First-principles data

We ran r²SCAN+U+rVV10 shifted to the HSE06 gap on ClI3Mn2 (C2/m) and found that its n(589 nm) nearly ⊥ bc is 2.11, its refractive index at 589 nm at 3° to the c axis is 2.15 and its RI at 589 nm (along b) is 2.17.
When CrVF6 (R-3) is calculated with r²SCAN+U shifted to the HSE06 gap, the n_o(589 nm) is 1.63 and the n_c(589 nm) is 1.64.
We ran r²SCAN+rVV10 shifted to the HSE06 gap on C12H17ClN4O (P-1) and found that its refractive index at 589 nm at 11° to the c axis is 1.59, its refractive index at 589 nm for light polarized at 35° to a is 1.81 and its n(589 nm) at 39° from the b axis is 1.97.
We ran r²SCAN shifted to the HSE06 gap on Bi16O25 (I-42m) and found that its n_o(589 nm) is 2.43 and its n_c(589 nm) is 2.53.
We ran r²SCAN+rVV10 shifted to the HSE06 gap on TlDyP2Se6 (P21) and found that its RI at 589 nm (along b) is 3.04, its refractive index at 589 nm for light polarized at 16° to a is 3.04 and its refractive index at 589 nm at 17° to the c axis is 3.14.
When SrGaH5 (Pnma) is calculated with r²SCAN shifted to the HSE06 gap, the n_a(589 nm) is 1.90, the RI at 589 nm (along b) is 1.94 and the n_c(589 nm) is 1.94.
We ran r²SCAN+U+rVV10 shifted to the HSE06 gap on Cl4I2Rb2W (I4/mmm) and found that its n_o(589 nm) is 2.04 and its n_c(589 nm) is 2.17.
We ran r²SCAN shifted to the HSE06 gap on KLuO8S2 (R-3) and found that its n_o(589 nm) is 1.61 and its n_c(589 nm) is 1.63.
When hematophanite-type BrFe3O8Pb4 is calculated with r²SCAN+U shifted to the HSE06 gap, the n_o(589 nm) is 2.63 and the n_c(589 nm) is 2.60.
When Ca2HoO6Ta (P2_1/c) is calculated with r²SCAN shifted to the HSE06 gap, the refractive index at 589 nm at 49° to the c axis is 1.99, the RI at 589 nm (along b) is 2.01 and the refractive index at 589 nm for light polarized at 14° to a is 2.01.
When Ca2CdCl8Pb (P2/m) is calculated with r²SCAN shifted to the HSE06 gap with spin–orbit coupling, the refractive index at 589 nm for light polarized at 42° to a is 1.84, the refractive index at 589 nm at 42° to the c axis is 1.87 and the RI at 589 nm (along b) is 1.91.
We ran r²SCAN+rVV10 shifted to the HSE06 gap on C4H16B2N2 (P-1) and found that its n(589 nm) at 5° from the b axis is 1.57, its refractive index at 589 nm at 7° to the c axis is 1.58 and its n(589 nm) nearly ⊥ bc is 1.58.
We ran r²SCAN shifted to the HSE06 gap with spin–orbit coupling on In2PbTe4Th (P2/m) and found that its refractive index at 589 nm at 50° to the c axis is 4.32, its RI at 589 nm (along b) is 4.42 and its refractive index at 589 nm for light polarized at 32° to a is 4.99.
When F18KNb6Y (R3) is calculated with r²SCAN shifted to the HSE06 gap, the n_o(589 nm) is 3.23 and the n_c(589 nm) is 3.57.
When magnesium gallium selenide (I-42m) is calculated with r²SCAN+rVV10 shifted to the HSE06 gap, the n_o(589 nm) is 2.67 and the n_c(589 nm) is 2.63.
We ran r²SCAN+rVV10 shifted to the HSE06 gap on K2RuONI5 (Pnma) and found that its n_a(589 nm) is 2.38, its RI at 589 nm (along b) is 2.38 and its n_c(589 nm) is 2.53.
We ran r²SCAN+rVV10 shifted to the HSE06 gap on At3PZn3 (Pm) and found that its refractive index at 589 nm for light polarized at 24° to a is 2.76, its RI at 589 nm (along b) is 2.77 and its refractive index at 589 nm at 24° to the c axis is 2.82.
We ran r²SCAN shifted to the HSE06 gap on BiO19Ta7 (P-6c2) and found that its n_o(589 nm) is 2.28 and its n_c(589 nm) is 2.34.
When Cs2NiO2 (I4/mmm) is calculated with r²SCAN+U+rVV10 shifted to the HSE06 gap, the n_o(589 nm) is 1.74 and the n_c(589 nm) is 2.01.
We ran r²SCAN+rVV10 shifted to the HSE06 gap on C12H8CdI2N2 (C2/c) and found that its refractive index at 589 nm at 32° to the c axis is 1.79, its RI at 589 nm (along b) is 2.09 and its refractive index at 589 nm for light polarized at 46° to a is 2.30.
When LaMnN3 (P-1) is calculated with r²SCAN shifted to the HSE06 gap, the refractive index at 589 nm at 35° to the c axis is 2.86, the n(589 nm) at 53° from the b axis is 3.37 and the refractive index at 589 nm for light polarized at 6° to a is 5.16.
When alpha-magnesium pyrovanadate is calculated with r²SCAN shifted to the HSE06 gap, the refractive index at 589 nm for light polarized at 37° to a is 2.01, the refractive index at 589 nm at 48° to the c axis is 2.06 and the RI at 589 nm (along b) is 2.08.
We ran r²SCAN+rVV10 shifted to the HSE06 gap on GaLaSe2 (P2_1/m) and found that its refractive index at 589 nm at 9° to the c axis is 3.94, its n(589 nm) nearly ⊥ bc is 4.44 and its RI at 589 nm (along b) is 4.79.
We ran r²SCAN shifted to the HSE06 gap on Ca2CuO8P2 (P-1) and found that its refractive index at 589 nm at 29° to the c axis is 1.59, its refractive index at 589 nm for light polarized at 27° to a is 1.66 and its n(589 nm) at 58° from the b axis is 1.67.
When H4La2Po (R-3m) is calculated with r²SCAN shifted to the HSE06 gap, the n_o(589 nm) is 3.11 and the n_c(589 nm) is 3.21.
We ran r²SCAN+rVV10 shifted to the HSE06 gap on Br8Na2NpSr (P2/m) and found that its refractive index at 589 nm for light polarized at 12° to a is 1.89, its RI at 589 nm (along b) is 1.89 and its refractive index at 589 nm at 14° to the c axis is 1.90.
We ran r²SCAN shifted to the HSE06 gap on KScGe2O6 (C2/c) and found that its refractive index at 589 nm at 9° to the c axis is 1.76, its RI at 589 nm (along b) is 1.80 and its n(589 nm) nearly ⊥ bc is 1.81.
We ran r²SCAN+U shifted to the HSE06 gap on As2Co2O8Sr (P-1) and found that its n(589 nm) at 11° from the b axis is 1.82, its refractive index at 589 nm at 42° to the c axis is 1.84 and its refractive index at 589 nm for light polarized at 19° to a is 1.86.
When K2O4PuSc (P2/m) is calculated with r²SCAN shifted to the HSE06 gap, the index of refraction at 589 nm for light polarized perpendicular to the ab-plane is 1.95, the n_a(589 nm) is 2.17 and the RI at 589 nm (along b) is 2.28.
When CaP4Sr2U (P2/m) is calculated with r²SCAN+rVV10 shifted to the HSE06 gap, the RI at 589 nm (along b) is 3.38, the refractive index at 589 nm at 49° to the c axis is 3.52 and the refractive index at 589 nm for light polarized at 30° to a is 4.18.
We ran r²SCAN+rVV10 shifted to the HSE06 gap on Ag2BaS3SeSn (P1) and found that its refractive index at 589 nm for light polarized at 47° to a is 2.57, its n(589 nm) at 40° from the b axis is 2.79 and its refractive index at 589 nm at 44° to the c axis is 2.82.
We ran r²SCAN+rVV10 shifted to the HSE06 gap on K2NpPuS4 (P2/m) and found that its n(589 nm) nearly ⊥ bc is 2.27, its refractive index at 589 nm at 4° to the c axis is 2.26 and its RI at 589 nm (along b) is 2.80.